DFT results

- SrCu(CO3)2 (P-1, no. 2): r²SCAN+U magnetic ordering (Curie) temperature 3.1 K, magnetic transition temperature from mean-field theory (MFT) 8.7 K, paramagnetic Curie temperature θ_p 8.7 K, width of the magnon spectrum 9.0 meV, spin-wave stiffness 4.7 meV Å², A_exch 0.02 pJ/m
- Co(0001) on GeO2(100) (rutile structure): r²SCAN+rVV10 (remark: the interface didn't stay intact; this method failed a lab check: a work of adhesion's change between two substrates) ideal work of separation 1.10 J/m2, interfacial work of adhesion (bounded above by 2γ of the metal) 1.10 J/m2, wetting angle 125 deg
- mercury dichloride (HgCl2) (Pnma, no. 62), +3% biaxial strain in the (100) plane: r²SCAN+D3(BJ) elastic strain energy 3.322 meV per atom, mean in-plane stress σ_∥ (positive = tensile) 0.734 GPa
- largely disordered CaRu on amorphous Al2O3 with 7 O/nm² between them: r²SCAN with HSE06 band edges (remark: a learned potential made the glass; doubtful) hole injection barrier 5.25 eV
- HgZnSe2 (I-42d), electrons: r²SCAN + spin-orbit coupling (remark: The undoped crystal's own electrons and holes change the coefficient by 10 μV/K or more up to 10¹⁸ per cm³ at 900 K, and the second set's often at heavier doping and lower temperature too. Those values hang on the gap, and on giving electrons and holes the same relaxation time. r2SCAN usually makes a gap too narrow. HSE06 gives these bands a gap of 0.92 eV) S (300 K, doping 1e+18 cm⁻³) -137 μV/K, S (300 K, doping 1e+19 cm⁻³) -46 μV/K
- HgPb2Br4 (C2/m, no. 12): DD-RSH-CAM computed electronic band gap 2.59 eV
- InC3O6H3 (R3m): r²SCAN density ρ 3.585 g/cm^3, mean nearest-neighbour distance 1.257 Å, a 10.04 Å, cell parameter along the c axis 3.973 Å, average nearest-neighbor distance at the 9-coordinate In site 2.398 Å
- CuGa2Si4O12 (P21, no. 4): r²SCAN+U+rVV10 sliding barrier ΔE_slide 3.79 meV/Å^2, barrier height for layer gliding (at the higher-barrier gap where there are two) 3.79 meV/Å^2